{"formula": "La4Mn3O12", "sg": "P21/c, #14", "xc": "DFT (r2SCAN)", "cell volume V (Z = 2) [Å³]": 454.1}
{"formula": "cubic rubidium trifluorocadmate", "sg": "Pm-3m, #221", "xc": "DFT (LDA)", "cell volume V (5 atoms) [Å³]": 81.09}
{"formula": "RhIrSb2S2", "sg": "P21", "xc": "DFT (r2SCAN)", "cell volume V [Å³]": 223.8, "number of formula units Z": 2}
{"formula": "Zn3Al2O6", "sg": "Cm, #8", "xc": "DFT (LDA)", "cell volume V (22 atoms) [Å³]": 224.6}